crystal & symmetry & theory & result \\
\hline
Fe-Co compound Fe$_8$Co & I4/mmm, No. 139 & r2SCAN with spin–orbit coupling & magnetocrystalline anisotropy constant 0.11 MJ/m³; magnetic anisotropy ΔE 0.0077 meV per magnetic atom; μ₀H_a 0.10 T; κ (magnetic hardness) 0.14; upper limit of the energy product 202 kJ/m³; spin magnetization μ₀M 2.57 T \\
Fe-Pd-Al compound Fe$_2$Pd$_8$Al & C2/m, No. 12 & r2SCAN with spin–orbit coupling & magnetocrystalline anisotropy constant 0.60 MJ/m³; magnetic anisotropy ΔE 0.30 meV per magnetic atom; μ₀H_a 2.5 T; κ (magnetic hardness) 1.45; upper limit of the energy product 72 kJ/m³; spin magnetization μ₀M 0.60 T \\
Ba2LaFe3O9 & P-3m1 & r2SCAN with spin–orbit coupling & magnetocrystalline anisotropy constant -0.068 MJ/m³; magnetic anisotropy ΔE -0.026 meV per magnetic atom \\
Mn-Zn-Ga compound MnZnGa$_2$ & P4/mmm, No. 123 & r2SCAN with spin–orbit coupling & magnetocrystalline anisotropy constant -0.090 MJ/m³; magnetic anisotropy ΔE -0.033 meV per magnetic atom \\
manganese palladium silicide Mn$_3$Pd$_{12}$Si & P4/mmm, No. 123 & r2SCAN with spin–orbit coupling & magnetocrystalline anisotropy constant -0.26 MJ/m³; magnetic anisotropy ΔE -0.13 meV per magnetic atom; spin magnetization μ₀M 0.73 T \\
copper chromium titanium sulfide CuCrTiS$_4$ & Cm, No. 8 & r2SCAN with spin–orbit coupling & magnetocrystalline anisotropy constant 0.032 MJ/m³; magnetic anisotropy ΔE 0.024 meV per magnetic atom \\
Fe$_2$(SeO$_3$)$_3$ (ferric selenite) & P6$_3$/m, No. 176 & r2SCAN with spin–orbit coupling & magnetocrystalline anisotropy constant -0.22 MJ/m³; magnetic anisotropy ΔE -0.14 meV per magnetic atom \\
Mn(H$_2$PO$_4$)$_2$·2H$_2$O & P2$_1$/c, No. 14 & r2SCAN with spin–orbit coupling & magnetocrystalline anisotropy constant 0.015 MJ/m³; magnetic anisotropy ΔE 0.018 meV per magnetic atom \\
Y-V-Ru compound YV$_2$Ru$_2$ & I4/mmm, No. 139 & r2SCAN with spin–orbit coupling & magnetocrystalline anisotropy constant 0.099 MJ/m³; magnetic anisotropy ΔE 0.027 meV per magnetic atom \\
V5Ir4Pd & P4/mmm & r2SCAN with spin–orbit coupling & magnetocrystalline anisotropy constant 0.40 MJ/m³; magnetic anisotropy ΔE 0.17 meV per magnetic atom \\
Ti-Mn-Al compound TiMn$_6$Al$_5$ & Immm, No. 71 & r2SCAN with spin–orbit coupling & magnetocrystalline anisotropy constant 0.076 MJ/m³; magnetic anisotropy ΔE 0.013 meV per magnetic atom; μ₀H_a 0.15 T; κ (magnetic hardness) 0.25; upper limit of the energy product 133 kJ/m³; spin magnetization μ₀M 1.24 T \\
Ni-Pd-Cu compound Ni$_3$PdCu & C2/m, No. 12 & r2SCAN with spin–orbit coupling & magnetocrystalline anisotropy constant 0.36 MJ/m³; magnetic anisotropy ΔE 0.044 meV per magnetic atom; μ₀H_a 1.9 T; κ (magnetic hardness) 1.40; upper limit of the energy product 46 kJ/m³; spin magnetization μ₀M 0.48 T \\
Ta-V-Fe compound Ta$_3$VFe$_2$ & P4/mmm, No. 123 & r2SCAN with spin–orbit coupling & magnetocrystalline anisotropy constant 9.52 MJ/m³; magnetic anisotropy ΔE 1.8 meV per magnetic atom \\
Zr-Mn-Zn compound Zr$_2$MnZn & P4/mmm, No. 123 & r2SCAN with spin–orbit coupling & magnetocrystalline anisotropy constant -0.38 MJ/m³; magnetic anisotropy ΔE -0.18 meV per magnetic atom; spin magnetization μ₀M 0.29 T \\
Mn-Ni-Pt compound MnNi$_2$Pt$_8$ & C2/m, No. 12 & r2SCAN with spin–orbit coupling & magnetocrystalline anisotropy constant 4.02 MJ/m³; magnetic anisotropy ΔE 1.3 meV per magnetic atom; μ₀H_a 17 T; κ (magnetic hardness) 3.73; upper limit of the energy product 72 kJ/m³; spin magnetization μ₀M 0.60 T \\
V-In-Sn compound VInSn$_4$ & P4/mcc, No. 124 & r2SCAN with spin–orbit coupling & magnetocrystalline anisotropy constant -0.56 MJ/m³; magnetic anisotropy ΔE -0.51 meV per magnetic atom \\
Ni-Rh-Pt compound NiRh$_3$Pt$_4$ & I4/mmm, No. 139 & r2SCAN with spin–orbit coupling & magnetocrystalline anisotropy constant 2.52 MJ/m³; magnetic anisotropy ΔE 0.60 meV per magnetic atom; μ₀H_a 13 T; κ (magnetic hardness) 3.54; upper limit of the energy product 50 kJ/m³; spin magnetization μ₀M 0.50 T \\
FePd12Cu3 & P4/mmm & r2SCAN with spin–orbit coupling & magnetocrystalline anisotropy constant -0.30 MJ/m³; magnetic anisotropy ΔE -0.43 meV per magnetic atom; spin magnetization μ₀M 0.26 T \\
LiFe2F6 & P42/mnm & r2SCAN with spin–orbit coupling & magnetocrystalline anisotropy constant 0.22 MJ/m³; magnetic anisotropy ΔE 0.068 meV per magnetic atom \\
Rh-Pd-Pt compound Rh$_3$Pd$_2$Pt$_4$ & C2/m, No. 12 & r2SCAN with spin–orbit coupling & magnetocrystalline anisotropy constant 4.48 MJ/m³; magnetic anisotropy ΔE 1.2 meV per magnetic atom; μ₀H_a 24 T; κ (magnetic hardness) 4.97; upper limit of the energy product 45 kJ/m³; spin magnetization μ₀M 0.48 T \\
manganese tantalum vanadium oxide MnTaV$_2$O$_8$ & Cmmm, No. 65 & r2SCAN with spin–orbit coupling & magnetocrystalline anisotropy constant 0.019 MJ/m³; magnetic anisotropy ΔE 0.0050 meV per magnetic atom; spin magnetization μ₀M 0.56 T \\
La-Co-Sn compound La$_2$Co$_2$Sn & Cmmm, No. 65 & r2SCAN with spin–orbit coupling & magnetocrystalline anisotropy constant 1.19 MJ/m³; magnetic anisotropy ΔE 0.44 meV per magnetic atom \\
Zr-V-Zn compound Zr$_4$VZn$_3$ & P4/mmm, No. 123 & r2SCAN with spin–orbit coupling & magnetocrystalline anisotropy constant 0.25 MJ/m³; magnetic anisotropy ΔE 0.24 meV per magnetic atom \\
Co-Pd-Pt compound Co$_3$Pd$_3$Pt$_2$ & Cmmm, No. 65 & r2SCAN with spin–orbit coupling & magnetocrystalline anisotropy constant 1.59 MJ/m³; magnetic anisotropy ΔE 0.36 meV per magnetic atom; μ₀H_a 4.7 T; κ (magnetic hardness) 1.67; upper limit of the energy product 142 kJ/m³; spin magnetization μ₀M 0.85 T \\
LaFe4Sn6 & I-42m & r2SCAN with spin–orbit coupling & magnetocrystalline anisotropy constant -0.77 MJ/m³; magnetic anisotropy ΔE -0.28 meV per magnetic atom; spin magnetization μ₀M 0.49 T \\
V-W-Mn compound V$_4$WMn$_5$ & P4/mmm, No. 123 & r2SCAN with spin–orbit coupling & magnetocrystalline anisotropy constant -1.04 MJ/m³; magnetic anisotropy ΔE -0.095 meV per magnetic atom; spin magnetization μ₀M 0.21 T \\
titanium copper silicide Ti$_3$Cu$_4$Si$_4$ & Immm, No. 71 & r2SCAN with spin–orbit coupling & magnetocrystalline anisotropy constant 0.0077 MJ/m³; magnetic anisotropy ΔE 0.0024 meV per magnetic atom; spin magnetization μ₀M 0.10 T \\
C$_{26}$H$_{22}$MnN$_{12}$ & P$\bar{1}$, No. 2 & r2SCAN with spin–orbit coupling & magnetocrystalline anisotropy constant 0.0071 MJ/m³; magnetic anisotropy ΔE 0.027 meV per magnetic atom; spin magnetization μ₀M 0.09 T \\
Mg2ZrFe9 & R-3m & r2SCAN with spin–orbit coupling & magnetocrystalline anisotropy constant -1.30 MJ/m³; magnetic anisotropy ΔE -0.15 meV per magnetic atom; spin magnetization μ₀M 1.46 T \\
Nb-V-Pd compound NbVPd$_2$ & P4/mmm, No. 123 & r2SCAN with spin–orbit coupling & magnetocrystalline anisotropy constant 0.31 MJ/m³; magnetic anisotropy ΔE 0.12 meV per magnetic atom \\
MnFe2PtN & P4/mmm & r2SCAN with spin–orbit coupling & magnetocrystalline anisotropy constant -7.73 MJ/m³; magnetic anisotropy ΔE -0.95 meV per magnetic atom; spin magnetization μ₀M 1.91 T \\
silver manganese palladium oxide AgMnPdO$_4$ & Imma, No. 74 & r2SCAN with spin–orbit coupling & magnetocrystalline anisotropy constant 1.37 MJ/m³; magnetic anisotropy ΔE 0.72 meV per magnetic atom \\